First-principles data

Task: estimate the r2SCAN result for ordered ZnSiAs0.5P1.5 (C2) (remark: signs depend on the cell's orientation).
Answer: piezoelectric stress coefficient (e34) 0.03 C/m² and piezoelectric stress coefficient (e36) 0.00 C/m²

Task: estimate the r2SCAN result for LiNbO3-type TaLiO3 (remark: signs depend on the cell's orientation).
Answer: piezoelectric stress coefficient (e15) 2.93 C/m², piezoelectric stress coefficient (e22) 2.09 C/m², piezoelectric stress coefficient (e31) 0.03 C/m² and piezoelectric stress coefficient (e33) 1.67 C/m²
As measured, it has a piezoelectric coefficient e15 of 2.6 C/m² (trigonal, single crystal), a piezoelectric coefficient e31 of -0.1 C/m² (single crystal) and a piezoelectric coefficient e33 of 1.9 C/m² (trigonal, single crystal).

Q: What does r2SCAN give for SrCa2WO6 (R3) (remark: signs depend on the cell's orientation)?
A: The piezoelectric stress coefficient (e11) is -0.17 C/m², the piezoelectric stress coefficient (e14) is 0.13 C/m², the piezoelectric stress coefficient (e15) is -0.55 C/m², the piezoelectric stress coefficient (e22) is -0.11 C/m², the piezoelectric stress coefficient (e31) is -0.31 C/m² and the piezoelectric stress coefficient (e33) is -0.80 C/m².

Task: estimate the r2SCAN result for ZnCa2O3 (Cmc21) (remark: signs depend on the cell's orientation).
Answer: piezoelectric stress coefficient (e15) 0.08 C/m², piezoelectric stress coefficient (e24) 0.12 C/m², piezoelectric stress coefficient (e31) 0.21 C/m², piezoelectric stress coefficient (e32) 0.36 C/m² and piezoelectric stress coefficient (e33) -1.68 C/m²

Task: estimate the PBEsol+U result for NbZrO4 (I41md) (remark: signs depend on the cell's orientation).
Answer: piezoelectric stress coefficient (e15) 0.20 C/m², piezoelectric stress coefficient (e31) 0.19 C/m² and piezoelectric stress coefficient (e33) -0.04 C/m²

Q: What does r2SCAN and PBEsol+U give for Sm3FeAlS7 (P63) (remark: signs depend on the cell's orientation)?
A: The piezoelectric stress coefficient (e14) is -0.04 C/m², the piezoelectric stress coefficient (e15) is 0.11 C/m², the piezoelectric stress coefficient (e31) is 0.06 C/m² and the piezoelectric stress coefficient (e33) is -1.12 C/m².

Task: estimate the r2SCAN result for ordered Mg0.75Zn0.25O (Cm) (remark: signs depend on the cell's orientation).
Answer: piezoelectric stress coefficient (e11) -0.83 C/m², piezoelectric stress coefficient (e12) 0.58 C/m², piezoelectric stress coefficient (e13) -0.07 C/m², piezoelectric stress coefficient (e15) -0.98 C/m², piezoelectric stress coefficient (e24) 0.21 C/m² and piezoelectric stress coefficient (e26) 0.36 C/m²

Task: estimate the r2SCAN+rVV10 and r2SCAN result for TaCu2AgSe4 (P-42m) (remark: signs depend on the cell's orientation).
Answer: piezoelectric stress coefficient (e14) -0.06 C/m² and piezoelectric stress coefficient (e36) -0.10 C/m²

Q: What does r2SCAN give for Cu4TiS4 (I-42m) (remark: signs depend on the cell's orientation)?
A: The piezoelectric stress coefficient (e14) is -0.17 C/m² and the piezoelectric stress coefficient (e36) is -0.07 C/m².

Task: estimate the r2SCAN result for ZnCu2GeTe2S2 (C2) (remark: signs depend on the cell's orientation).
Answer: piezoelectric stress coefficient (e34) -0.02 C/m² and piezoelectric stress coefficient (e36) -0.05 C/m²

Task: estimate the r2SCAN result for ordered CuTe0.5S1.5 (Cc) (remark: signs depend on the cell's orientation).
Answer: piezoelectric stress coefficient (e11) -0.01 C/m², piezoelectric stress coefficient (e12) 0.01 C/m², piezoelectric stress coefficient (e13) -0.15 C/m², piezoelectric stress coefficient (e15) 0.12 C/m², piezoelectric stress coefficient (e24) 0.12 C/m² and piezoelectric stress coefficient (e26) 0.03 C/m²

Q: What does r2SCAN+rVV10 and r2SCAN give for CsGeI3 (R3m) (remark: signs depend on the cell's orientation)?
A: The piezoelectric stress coefficient (e15) is -0.50 C/m², the piezoelectric stress coefficient (e22) is 0.15 C/m², the piezoelectric stress coefficient (e31) is -0.29 C/m² and the piezoelectric stress coefficient (e33) is -0.64 C/m².

Task: estimate the r2SCAN result for half-Heusler FeTaSb (F-43m) (remark: signs depend on the cell's orientation).
Answer: piezoelectric stress coefficient (e14) -1.58 C/m²

Q: What does r2SCAN give for BaCu2HfS4 (I222) (remark: signs depend on the cell's orientation)?
A: The piezoelectric stress coefficient (e14) is 0.30 C/m², the piezoelectric stress coefficient (e25) is -0.46 C/m² and the piezoelectric stress coefficient (e36) is -0.09 C/m².

Q: What does r2SCAN+rVV10 and r2SCAN give for Al3AgAs2Te2 (P-4m2) (remark: signs depend on the cell's orientation)?
A: The piezoelectric stress coefficient (e15) is 0.01 C/m² and the piezoelectric stress coefficient (e31) is 0.05 C/m².